Calculated properties

Calculations on Cs2AgYbBr6 in Fm-3m with r²SCAN+rVV10 yield a hull distance of 0.0 meV atom⁻¹, an atomisation energy per atom of 3.31 eV/atom, a D(EF) of 0.27 per eV per atom, a bare Sommerfeld coefficient of 6.3 mJ/(mol K²), a D_calc of 5.02 g/cm3 and a formation energy with SOC of -1.732 eV/atom.
With r2SCAN meta-GGA, we obtain for intermetallic ZrTa in P4/nmm, #129 a hull distance of 101 meV atom⁻¹, an atomisation energy per atom of 6.73 eV/atom, a D(EF) of 1.23 per eV per atom, a bare Sommerfeld coefficient of 5.82 mJ/(mol K²), a D_calc of 10.98 g/cm3 and a formation energy with SOC of 0.096 eV/atom.
Calculations on intermetallic In5Al in P4/mmm, #123 with r2SCAN meta-GGA yield an atomisation energy per atom of 2.52 eV/atom, a D(EF) of 0.42 per eV per atom, a bare Sommerfeld coefficient of 5.88 mJ/(mol K²) and a D_calc of 6.75 g/cm3.
Calculations on intermetallic RhPtNiGa in F-43m, #216 (+2.25% (110) biaxial strain) with PBEsol+DMFT yield a γ of 31.264 mJ/(mol K²).
With r2SCAN meta-GGA, we obtain for intermetallic FeRhCu in I4mm, #107 a hull distance of 86 meV atom⁻¹, an atomisation energy per atom of 4.74 eV/atom, a D(EF) of 0.13 per eV per atom, a bare Sommerfeld coefficient of 0.93 mJ/(mol K²) and a D_calc of 9.66 g/cm3.
With r2SCAN meta-GGA, we obtain for intermetallic Gd4Ni11In20 in C2/m, #12 a hull distance of 9 meV atom⁻¹, an atomisation energy per atom of 3.64 eV/atom, a D(EF) of 0.38 per eV per atom, a bare Sommerfeld coefficient of 31.5 mJ/(mol K²) and a D_calc of 8.94 g/cm3.
With r2SCAN meta-GGA, we obtain for Ca4Hf4O11 in Pm a constant-volume heat capacity (Cv, 50 K) of 68 J/(mol K), a constant-volume heat capacity (Cv, 100 K) of 180 J/(mol K), a constant-volume heat capacity (Cv, 200 K) of 321 J/(mol K), a constant-volume heat capacity (Cv, 298 K) of 386 J/(mol K), a constant-volume heat capacity (Cv, 600 K) of 446 J/(mol K) and a constant-volume heat capacity (Cv, 1000 K) of 464 J/(mol K).
With PBEsol+DMFT, we obtain for LiMgPdSn-type CrFeCoGa a γ of 80.08 mJ/(mol K²).
Calculations on intermetallic Sc3CoPt2 in P4/mmm, #123 (-0.75% (001) biaxial strain) with PBEsol+DMFT yield a γ of 12.954 mJ/(mol K²).
With r2SCAN meta-GGA, we obtain for cubic CoSe2 in Pa-3, #205 a hull distance of 10 meV atom⁻¹, an atomisation energy per atom of 3.59 eV/atom, a D(EF) of 0.26 per eV per atom, a bare Sommerfeld coefficient of 1.86 mJ/(mol K²) and a D_calc of 7.07 g/cm3. Experiment gives CoSe2 (Pa-3) a Sommerfeld coefficient of 18 mJ/(mol K²) (pyrite, single crystal) and a density of 7.162 g/cm³ (trogtalite, 298 K, X-ray cell volume).
Calculations on the calcium lanthanum antimonide CaLa4Sb5 in Immm, #71 with r²SCAN+rVV10 yield a hull distance of 54 meV atom⁻¹, an atomisation energy per atom of 4.69 eV/atom, a D(EF) of 0.49 per eV per atom, a bare Sommerfeld coefficient of 11.5 mJ/(mol K²), a D_calc of 5.81 g/cm3 and a formation energy with SOC of -1.390 eV/atom.
With r2SCAN meta-GGA, we obtain for intermetallic Hf3Fe8Al in R3m, #160 a hull distance of 18 meV atom⁻¹, an atomisation energy per atom of 5.23 eV/atom, a D(EF) of 0.41 per eV per atom, a bare Sommerfeld coefficient of 11.6 mJ/(mol K²), a D_calc of 9.99 g/cm3 and a formation energy with SOC of -0.234 eV/atom.
With r²SCAN+rVV10, we obtain for non-crystalline Si0.77Zr0.18B0.05OxNy (N/(N+O) = 0.26) (remark: a learned potential made the glass) a S_vib(300 K) of 1.66 k_B per atom and a zero-point vibrational energy of 101 meV atom⁻¹.
With r2SCAN meta-GGA, we obtain for Y2AuZn in P4/mmm a hull distance of 17 meV atom⁻¹, an atomisation energy per atom of 3.94 eV/atom, a D(EF) of 0.53 per eV per atom, a bare Sommerfeld coefficient of 4.96 mJ/(mol K²), a D_calc of 8.01 g/cm3 and a formation energy with SOC of -0.675 eV/atom.
Calculations on the copper cobalt oxide Cu2CoO3 in Pmmn, #59 with r²SCAN+U yield a vibrational entropy at 50 K of 7.8 J/(mol K), a vibrational entropy at 100 K of 32.4 J/(mol K), a vibrational entropy at 200 K of 85.8 J/(mol K), a vibrational entropy at 298 K of 130.2 J/(mol K), a vibrational entropy at 600 K of 223.8 J/(mol K) and a vibrational entropy at 1000 K of 297.6 J/(mol K).
Calculations on non-crystalline Sn0.45In0.32Ga0.23O1.725 with r²SCAN+rVV10 (remark: a learned potential made the glass) yield a S_vib(300 K) of 2.44 k_B per atom and a zero-point vibrational energy of 66.9 meV atom⁻¹.
Calculations on Ba3La2(CO3)5F2 in C2/m, #12 with r2SCAN meta-GGA yield a vibrational entropy at 50 K of 54 J/(mol K), a vibrational entropy at 100 K of 184 J/(mol K), a vibrational entropy at 200 K of 410 J/(mol K), a vibrational entropy at 298 K of 578 J/(mol K), a vibrational entropy at 600 K of 937 J/(mol K) and a vibrational entropy at 1000 K of 1245 J/(mol K).
With r2SCAN meta-GGA, we obtain for a-Mo50Nb32Ni18 (remark: a learned potential made the glass; some cells are partly ordered) a S_vib(300 K) of 4.03 k_B per atom and a zero-point vibrational energy of 30.9 meV atom⁻¹.
Calculations on Ba2Zn2O2TeSe in P3m1 with r2SCAN meta-GGA yield a constant-volume heat capacity (Cv, 50 K) of 72.8 J/(mol K), a constant-volume heat capacity (Cv, 100 K) of 128.8 J/(mol K), a constant-volume heat capacity (Cv, 200 K) of 169.6 J/(mol K), a constant-volume heat capacity (Cv, 298 K) of 183.2 J/(mol K), a constant-volume heat capacity (Cv, 600 K) of 195.2 J/(mol K) and a constant-volume heat capacity (Cv, 1000 K) of 197.6 J/(mol K).
Calculations on Sc5Ga2 in Ibam with r2SCAN meta-GGA yield a hull distance of 66 meV atom⁻¹, an atomisation energy per atom of 4.09 eV/atom, a D(EF) of 0.94 per eV per atom, a bare Sommerfeld coefficient of 15.54 mJ/(mol K²) and a D_calc of 4.03 g/cm3.
Calculations on ZrGa2-type TiAl2 with PBEsol+DMFT yield a γ of 3.165 mJ/(mol K²).
Calculations on gamma′-AlCo3 (biaxially strained by +3% in the (001) plane, cell otherwise fixed) with PBEsol+DMFT yield a γ of 55.08 mJ/(mol K²).
Calculations on Li2TeO4 in P4122, #91 with r2SCAN meta-GGA yield a vibrational entropy at 50 K of 5.6 J/(mol K), a vibrational entropy at 100 K of 21.7 J/(mol K), a vibrational entropy at 200 K of 67.2 J/(mol K), a vibrational entropy at 298 K of 111.3 J/(mol K), a vibrational entropy at 600 K of 212.8 J/(mol K) and a vibrational entropy at 1000 K of 296.8 J/(mol K).
Calculations on the calcium magnesium carbide Ca6Mg2C in Fm-3m, #225 with PET-OMAD-S (machine-learned potential) yield a lowest zone-center optical phonon frequency (negative if imaginary) of 55.53 1/cm, a mean linear thermal expansivity at 300 K of 26.28 ppm/K, a mode-averaged Grüneisen parameter at T = 300 K of 1.482, a heat capacity Cp at 300 K of 217.44 J/(mol K) and an entropy S at T = 298.15 K of 306.45 J/(mol K).
Calculations on the calcium molybdenum oxide CaMo2O4 in Fd-3m, #227 with r²SCAN+U yield a constant-volume heat capacity (Cv, 50 K) of 18.2 J/(mol K), a constant-volume heat capacity (Cv, 100 K) of 51.8 J/(mol K), a constant-volume heat capacity (Cv, 200 K) of 107.8 J/(mol K), a constant-volume heat capacity (Cv, 298 K) of 136.5 J/(mol K), a constant-volume heat capacity (Cv, 600 K) of 163.8 J/(mol K) and a constant-volume heat capacity (Cv, 1000 K) of 170.8 J/(mol K).
With r2SCAN meta-GGA, we obtain for the lanthanum aluminum oxide La3Al5O12 in Ia-3d, #230 a constant-volume heat capacity (Cv, 50 K) of 36 J/(mol K), a constant-volume heat capacity (Cv, 100 K) of 116 J/(mol K), a constant-volume heat capacity (Cv, 200 K) of 270 J/(mol K), a constant-volume heat capacity (Cv, 298 K) of 360 J/(mol K), a constant-volume heat capacity (Cv, 600 K) of 456 J/(mol K) and a constant-volume heat capacity (Cv, 1000 K) of 482 J/(mol K).
Calculations on CaAg6Ga4 in P-6m2 with r2SCAN meta-GGA yield a hull distance of 67 meV atom⁻¹, an atomisation energy per atom of 2.91 eV/atom, a D(EF) of 0.36 per eV per atom, a bare Sommerfeld coefficient of 9.2 mJ/(mol K²) and a D_calc of 7.81 g/cm3.
Calculations on CsCl-type TiFe (double counting: fixed, bands: r2scan, kelvin: 600) with r²SCAN+DMFT at 600 K with a fixed double counting, paramagnetic yield a DMFT gap in the paramagnetic phase of 0.0 eV, a DMFT mass enhancement of 1.15, a γ_DMFT per f.u. of 0.9 mJ/(mol K²), a largest long-lived local moment of the paramagnet along a single axis from dynamical mean-field theory of 0.07 μ_B and a largest instantaneous local magnetic moment along one axis from DMFT of 1.58 μ_B. In the lab, TiFe (CsCl type, Pm-3m) shows a band gap of 0 eV (a metal, no gap) and a Sommerfeld coefficient of 0.18 mJ/(mol K²) (annealed).
Calculations on NbNiCuAl in F-43m with PET-OMAD-S (machine-learned potential) yield a lowest zone-center optical phonon frequency (negative if imaginary) of 125.6 1/cm, a mean linear thermal expansivity at 300 K of 12.99 ppm/K, a mode-averaged Grüneisen parameter at T = 300 K of 2.174, a heat capacity Cp at 300 K of 95.68 J/(mol K) and an entropy S at T = 298.15 K of 137.24 J/(mol K).
Calculations on η-AuSn4 in Ccce, #68 with r2SCAN meta-GGA yield a gravimetric heat capacity (T = 300 K) of 0.192 J g⁻¹ K⁻¹ and a molar electronic heat capacity Ce of 1.5 J/(mol K).
Calculations on the rubidium titanium fluoride Rb6TiF12 in R-3, #148 with r2SCAN meta-GGA yield a hull distance of 75 meV atom⁻¹, an atomisation energy per atom of 3.89 eV/atom, a D(EF) of 0.73 per eV per atom, a bare Sommerfeld coefficient of 32.9 mJ/(mol K²) and a D_calc of 3.20 g/cm3.
Calculations on intermetallic Ir2Ni in Cmcm, #63 with PBEsol+DMFT yield a γ of 9.414 mJ/(mol K²).